Computed values

crystal; space group; functional; ε_1 at 633 nm; imaginary permittivity ε″ at 633 nm
Zn4Pd4La3; #71; r²SCAN; -7.3; 15
Sn3TiLa; #194; r²SCAN; 8.9; 32
GaZnAg2Ba; #44; r²SCAN; -11; 17
K2CdTl3; Cm; r²SCAN; 5.1; 17
Co2MgSc3; #123; r²SCAN; 3.4; 17
Al5CrSc; #123; r²SCAN; -5.3; 26
Sr2AgGa3; Fmmm; r²SCAN; -11; 9.1
Sn2AuAgPd; #129; r²SCAN; -22; 26